Within r2SCAN+rVV10, Cs3KTe2 in P-4m2 is found to have a Te 5p electron count per atom (filled states) of 5.4 and a band center ε_5p − E_VBM of occupied Te states of -0.39 eV.